Simulation summary

Task: estimate the MACE-MPA-0 (machine-learned potential) result for ScAl3O6 (space group P-3m1).
Answer: volume of the unit cell 99.69 Å³ and number of atoms in the cell 10

Task: estimate the PET-OMAD-S (machine-learned potential) result for BaAg3Si (space group I4mm).
Answer: unit cell volume 223.1 Å³, number of formula units Z 2 and volume per atom 22.31 Å³

Q: What does r²SCAN give for SrRh2O4 (space group No. 62)?
A: The volume of the unit cell (Z = 4) is 321.4 Å³.

Task: estimate the OFR2 result for Hf3Zr3PdSb2 (space group No. 189).
Answer: unit cell volume 189.8 Å³ and number of atoms in the cell 9

Task: estimate the GGA-PBEsol result for CaCu5-type LaCo5 (space group P6/mmm).
Answer: volume of the conventional unit cell (6 atoms) 82.55 Å³

Task: estimate the r2SCAN+D3(BJ) result for C10H12Br2CuN4O2 (space group No. 2).
Answer: cell volume V 326.8 Å³ and number of formula units Z 1

Q: What does PET-OMAD-S (machine-learned potential) give for TiHfC2 (space group I41/amd)?
A: The unit cell volume is 178.3 Å³ and the number of formula units Z is 4.

Task: estimate the GGA-PBEsol result for Ca4BiSbO (space group No. 107).
Answer: unit cell volume (Z = 2) 354.8 Å³

Task: estimate the r2SCAN+rVV10 result for ordered In0.5Ga0.5Te (space group No. 164).
Answer: cell volume (8 atoms) 265.7 Å³ and volume per atom 33.21 Å³

Task: estimate the MACE-MPA-0+D3(BJ) (machine-learned potential) result for GdSbO4 (space group I41/a).
Answer: unit cell volume (24 atoms) 313.5 Å³

Q: What does r²SCAN give for RuNi2Cu (space group No. 160)?
A: The cell volume V (hexagonal axes) is 140.8 Å³, the number of atoms in the cell is 12 and the volume per atom is 11.73 Å³.

Q: What does rev-vdW-DF2 give for HgBr (space group I4/mmm)?
A: The conventional cell volume (8 atoms) is 244.6 Å³.

Task: estimate the r²SCAN result for AlGe5 (space group No. 12).
Answer: volume of the conventional unit cell 3159 Å³, number of formula units Z 24 and volume per atom 21.94 Å³

Task: estimate the rVV10 result for SnCdSe2 (space group Pmmn).
Answer: volume of the unit cell (Z = 2) 236.1 Å³

Task: estimate the r²SCAN result for Ga2SiSe (space group No. 25).
Answer: cell volume V 92.54 Å³ and number of formula units Z 1

Q: What does GGA-PBE give for Mg2(OH)3Br (space group No. 166)?
A: The cell volume (hexagonal axes) is 647.5 Å³ and the number of atoms in the cell is 54.

Task: estimate the MACE-MPA-0 (machine-learned potential) result for Sn6CO (space group No. 149) (remark: doubtful: it relaxed to a cell whose proportions differ from the given one's by over 8%).
Answer: cell volume 174.6 Å³ and number of atoms in the cell 8

Q: What does r²SCAN give for TlTaWO6 (space group No. 74)?
A: The volume of the unit cell is 555.1 Å³, the number of atoms in the cell is 36 and the volume per atom is 15.42 Å³.

Q: What does r²SCAN give for Th4CN3 (space group No. 166)?
A: The unit cell volume (hexagonal axes) is 428.2 Å³ and the number of atoms in the cell is 24.

Q: What does PET-OMAD-S (machine-learned potential) give for NiCu2Pt (space group No. 123)?
A: The unit cell volume is 48.23 Å³ and the number of atoms in the cell is 4.

Task: estimate the GGA-PBEsol result for AuIn4 (space group No. 139).
Answer: unit cell volume (Z = 2) 233.6 Å³

Task: estimate the PBE+D4 result for LaBiAl2O6 (space group No. 155).
Answer: volume of the unit cell (hexagonal axes, Z = 3) 325.5 Å³

Task: estimate the HSE result for In2Sc2AlN5 (space group No. 160).
Answer: cell volume V (hexagonal axes) 334.7 Å³, number of formula units Z 3 and volume per atom 11.16 Å³

Q: What does HSE give for RbCdBiBr6 (space group P312)?
A: The unit cell volume (Z = 1) is 357.7 Å³.